Simulation summary

Rb2AgTaS4 (Fddd)
functional: HSEsol
calculated lowest direct bandgap: 3.50 eV
calculated band-gap energy (incl. SOC): 3.46 eV
calculated density: 4.17 g cm⁻³
ΔE vs. competing phases: -7 meV/atom

Cs2Hg6S7 (P42nm), structure relaxed with r2SCAN+rVV10
functional: G₀W₀@PBE
calculated lowest direct bandgap: 1.46 eV
lab value: band gap 1.64 eV (direct)

Na7O2I3 (Cmmm)
functional: r2SCAN+rVV10
calculated lowest direct bandgap: 2.61 eV
calculated band-gap energy (incl. SOC): 2.59 eV

Rb3K3Se4S2 (P-62m)
functional: r2SCAN+rVV10
calculated lowest direct bandgap: 1.50 eV